Computed values

When HfTa3C4 (Pm-3m, No. 221) is calculated with r2SCAN, the unit cell volume (8 atoms) is 91.12 Å³.

We ran BLYP on RTA (RbTiO(AsO4)) and found that its unit cell volume is 1025 Å³, its number of formula units Z is 8 and its volume per atom is 16.02 Å³.

We ran PBE+U on Cs3CrO3 (P2_13, No. 198) and found that its unit cell volume is 814.5 Å³ and its number of formula units Z is 4.

We ran SevenNet-l3i5 (machine-learned potential) on GdAlH6 (R-3m, No. 166) and found that its unit cell volume (hexagonal axes, Z = 3) is 206.7 Å³ and its volume per atom is 8.611 Å³.

When La3Ir3O11 (Pn-3, No. 201) is calculated with r2SCAN, the unit cell volume is 857.5 Å³ and the number of atoms in the cell is 68.

We ran rev-vdW-DF2 on LuInTe3 (Cmc2_1, No. 36) and found that its unit cell volume is 696.0 Å³, its number of formula units Z is 4 and its volume per atom is 34.80 Å³.

When TiSnSe4 (P3m1, No. 156) is calculated with LDA, the unit cell volume is 136.8 Å³ and the number of atoms in the cell is 6.

When VCo2Pt (Pmmn, No. 59) is calculated with r2SCAN, the unit cell volume is 99.44 Å³, the number of formula units Z is 2 and the volume per atom is 12.43 Å³.

We ran optB88-vdW on NbReS2Se2 (P-6m2) and found that its unit cell volume (Z = 1) is 123.9 Å³.

When InSn4Sb (R-3m, No. 166) is calculated with r2SCAN, the unit cell volume (hexagonal axes) is 1249 Å³, the number of formula units Z is 6 and the volume per atom is 34.69 Å³.

We ran r2SCAN on HfZr3O8 (Pmm2, No. 25) and found that its unit cell volume is 252.5 Å³, its number of formula units Z is 1 and its volume per atom is 21.05 Å³.

We ran PBEsol on orthorhombic FeSe2 and found that its unit cell volume is 95.49 Å³ and its number of atoms in the cell is 6.